First-principles data

formula	symmetry	system	method	remark	result
amorphous indium-germanium-selenium (12 at.% In, 23 at.% Ge and 65 at.% Se)	-	-	r2SCAN+rVV10	a learned potential made the glass; this method failed its lab check; its conductivities tend to be low	thermal conductivity at 100 K from Allen-Feldman theory 0.140 W/mK; thermal conductivity at 150 K from Allen-Feldman theory 0.150 W/mK; thermal conductivity at 200 K from Allen-Feldman theory 0.155 W/mK; thermal conductivity at 250 K from Allen-Feldman theory 0.157 W/mK; thermal conductivity at 400 K from Allen-Feldman theory 0.160 W/mK; thermal conductivity at 500 K from Allen-Feldman theory 0.160 W/mK
PrZnSbO	No. 129	temperature: 300, mass of: Zn, mass: 140.0	Boltzmann equation in r2SCAN+rVV10, with Zn's mass set to 140	-	coherence fraction κ_C/(κ_P + κ_C) at 300 K from r2SCAN BTE calculations with one element's mass modified 3.45 %; four-phonon contribution to the total scattering rate of heat-carrying phonons at 300 K with one element's mass modified (BTE, r2SCAN) 12.7 %; Λ_50 at 300 K (phonon BTE, r2SCAN, mass of one element changed) 9.1 nm; a-axis lattice thermal conductivity κ_lat at 300 K with mass substitution on one element (r2SCAN, phonon BTE) 3.90 W/mK; b-direction κ_ph at 300 K from the Peierls–Boltzmann equation at the r²SCAN level, with one element assigned a different atomic mass 3.90 W/mK; phonon thermal conductivity in the c direction at 300 K from the BTE with r2SCAN force constants and one element assigned a different mass 1.81 W/mK
Tl2ZnSiSe4	I-42m	-	r2SCAN+rVV10	-	ΔH_f -0.61 eV/atom
Ca(111) on MoSi2(001) (molybdenum disilicide structure)	-	-	r2SCAN+rVV10	this method failed its lab check	separation work 2.72 J m⁻²; work of adhesion (lesser of the work of separation and twice the metal surface energy) 1.12 J m⁻²; θ_c 0 deg
Y-Ni-Al compound Y2Ni2Al	No. 71	-	DFT (r2SCAN)	-	volume 18.7 Å3/atom
Fr2CrVS4 (francium chromium vanadium sulfide)	No. 70	-	r2SCAN+rVV10	-	minimum V–S interatomic distance 2.23 Å; minimum Cr–S interatomic distance 2.29 Å; minimum Fr–S interatomic distance 3.64 Å
CaCoF5 (calcium cobalt fluoride)	No. 8	-	r2SCAN+U	-	minimum Co–F interatomic distance 1.80 Å; minimum Ca–F interatomic distance 2.21 Å
Cmcm YGe3(010) on P4mm BaTiO3(100)	-	-	r2SCAN+rVV10	-	shortest interatomic distance across the interface 2.43 Å; interface dipole potential step ΔV -1.58 eV
RbCuRuCl6 (rubidium copper ruthenium chloride)	No. 5	-	hybrid DFT (HSE06)	-	calculated electronic band gap 1.74 eV
Cs4EuSn3Se9 (cesium europium tin selenide)	No. 146	-	r2SCAN+rVV10	-	volume 34.5 Å3/atom
Ce-Au-Al compound CeAuAl	No. 62	-	DFT (r2SCAN)	-	magnetic moment per atom 0.40 μB per atom
Fr2KLaF6 (francium potassium lanthanum fluoride)	No. 225	-	DFT (r2SCAN)	-	band gap E_g neglecting spin-orbit coupling (r2SCAN) 6.63 eV